Computed values

At the HSE06 + SOC level, negative charge carriers (e⁻) in InGeO$_3$ (C2/c) shows a highest power factor over relaxation time (300 K) of 9.0 ×10¹⁰ W/(m K² s), a highest power factor over relaxation time (600 K) of 21 ×10¹⁰ W/(m K² s) and a highest power factor over relaxation time (900 K) of 30 ×10¹⁰ W/(m K² s). According to r²SCAN, YPd$_2$Ga$_2$ (I4/mmm) has a states at the Fermi level per eV per atom of its element (Y 4d) of 0.98, a states at the Fermi level per eV per atom of its element (Pd 4d) of 0.44, a states at the Fermi level per eV per atom of its element (Ga 4s) of 0.038 and a states at the Fermi level per eV per atom of its element (Ga 4p) of 0.55.